Computed values

compound  space group  functional  remark  result
Si4Se5O  C2/m, monoclinic  PBEsol  -  cell volume 378.9 Å³; number of atoms in the cell 20
BaZnAsI  R-3m, rhombohedral  r²SCAN+D3(BJ)  -  cell volume (hexagonal axes, Z = 6) 774.9 Å³
Cs4NaLu3Ta2O12  P21212, orthorhombic  r²SCANh  -  cell volume (44 atoms) 783.6 Å³
hedyphane (Ca2Pb3(AsO4)3Cl)  -  r2SCAN  -  cell volume 643.4 Å³; number of atoms in the cell 42
LiPdH  P4/mmm, tetragonal  r2SCAN  -  cell volume (Z = 1) 30.27 Å³
CaAg2SiSTe3  Cm  r2SCAN  -  cell volume 471.0 Å³; number of atoms in the cell 16
Ag2Ga3  P-3m1, trigonal  PBE  -  cell volume 98.11 Å³; number of atoms in the cell 5; volume per atom 19.62 Å³
ThCoSn  Pnma, orthorhombic  r2SCAN  -  cell volume 266.5 Å³; number of formula units Z 4
KNbS2  P63/mmc, hexagonal  MACE-MPA-0 (machine-learned potential)  -  cell volume 162.9 Å³; number of atoms in the cell 8
CaNi3O7  R-3  r²SCAN+U+rVV10  -  cell volume (hexagonal axes) 730.0 Å³; number of atoms in the cell 66; volume per atom 11.06 Å³
C14H12Cl6Si2  P-1, triclinic  HSE06+D3  -  cell volume 463.2 Å³; number of atoms in the cell 34
Nb2AlC  Cm  r2SCAN  -  cell volume 116.4 Å³; number of formula units Z 2
K3Au4  R-3m, rhombohedral  r2SCAN  -  cell volume (hexagonal axes, 42 atoms) 1241 Å³
Ba2MgAl2As4  C2/m, monoclinic  PBEsol  -  cell volume (18 atoms) 448.1 Å³; volume per atom 24.89 Å³
lithium thiogallate  I-42d, tetragonal  r²SCANh  -  cell volume (16 atoms) 319.4 Å³; volume per atom 19.96 Å³
LiVO3  P21/c  r²SCAN+U  -  cell volume 470.8 Å³; number of formula units Z 8
In4AsSb3  Pc  PET-OMat-S (machine-learned potential)  -  cell volume 555.8 Å³; number of formula units Z 2
Y2Zr2Rh  I4/mmm  r2SCAN  -  cell volume 245.4 Å³; number of formula units Z 2
Na2MoF5  P4/mmm  PBEsol  not the ground state  cell volume (Z = 1) 135.3 Å³
Mn3Ge  Fm-3m, cubic  r2SCAN  doubtful: the cells may be in different spin or electronic states, so their differences needn't come from the stated change  cell volume (Z = 4) 206.3 Å³; volume per atom 12.90 Å³
half-Heusler HfPtGe  F-43m, cubic  r²SCAN+rVV10  -  cell volume 229.1 Å³; number of formula units Z 4; volume per atom 19.09 Å³
Y2Pd6B  P4/mmm  r2SCAN  -  cell volume (9 atoms) 146.7 Å³
CSi5N8  R-3m, rhombohedral  PBE  -  cell volume (hexagonal axes) 343.6 Å³; number of formula units Z 3; volume per atom 8.182 Å³
Sc3Ru2Cd  P4/mmm, tetragonal  r2SCAN  -  cell volume 109.2 Å³; number of atoms in the cell 6